Calculated properties

MgPdS2 (space group C2/m), gap: HSE06, wavelength: 193, period: 100, width: 30, height: 150 by r²SCAN with the gap of HSE06, with independent particles -> film refractive index at 193 nm 2.14, film extinction coefficient at 193 nm 1.46